First-principles data

RbCeRuH<sub>6</sub> (F-43m)
functional: r²SCAN
highest ν<sub>NQR</sub>(H): 0.044 MHz